According to optPBE-vdW, RuCu (space group Amm2, No. 38) has a volume of the unit cell of 157.8 Å³ and a number of formula units Z of 6. According to DFT-PBE, wurtzite BeO (space group P63mc, No. 186) has a volume of the unit cell of 28.10 Å³, a number of atoms in the cell of 4 and a volume per atom of 7.026 Å³. According to r2SCAN+rVV10, Ag2Ni3Zn (space group P4/mmm, No. 123) has a volume of the unit cell of 76.94 Å³, a number of atoms in the cell of 6 and a volume per atom of 12.82 Å³. According to DFT (r2SCAN), WMo2Tc (space group Fm-3m, No. 225) has a volume of the unit cell (Z = 4) of 246.2 Å³. At the AM05 level, TiPtAg (space group P4/nmm, No. 129) shows a volume of the unit cell of 94.91 Å³ and a number of atoms in the cell of 6. At the DFT-PBEsol level, epsilon-TiH2 (space group I4/mmm) shows a volume of the unit cell of 41.76 Å³ and a number of formula units Z of 2. At the hybrid DFT (HSE06) level, NiPtF6 (space group R-3) shows a volume of the unit cell (hexagonal axes) of 301.2 Å³, a number of atoms in the cell of 24 and a volume per atom of 12.55 Å³. According to DFT (r2SCAN), Li2Ba2BeSi5O14 (space group P21, No. 4) has a volume of the unit cell (Z = 2) of 591.8 Å³. According to DFT (r2SCAN), AgPuMo2O8 (space group I-4, No. 82) has a volume of the unit cell of 321.6 Å³, a number of atoms in the cell of 24 and a volume per atom of 13.40 Å³. According to DFT (r2SCAN), Cd3GaN (space group Pm-3m) has a volume of the unit cell of 96.98 Å³ and a number of atoms in the cell of 5. According to DFT-PBEsol, SnSiO4 (space group C2/m) has a volume of the unit cell of 460.6 Å³ and a number of formula units Z of 4. At the r2SCAN-L level, SrMgCu2Cd2 (space group P-3m1, No. 164) shows a volume of the unit cell of 133.6 Å³ and a number of atoms in the cell of 6. According to hybrid DFT (HSE06), NbW2CN2 (space group Cm) has a volume of the unit cell (Z = 2) of 123.6 Å³. According to r2SCAN+D3(BJ)-ATM, PdCuZn4 (space group C2/m, No. 12) has a volume of the unit cell (12 atoms) of 160.0 Å³. At the MACE-MPA-0+D3(BJ) (machine-learned potential) level, La2In2O4I3Br (space group I4mm, No. 107) shows a volume of the unit cell of 572.5 Å³ and a number of formula units Z of 2. According to optB88-vdW, CuAgZnSiSTe3 (space group P1) has a volume of the unit cell (Z = 1) of 211.1 Å³.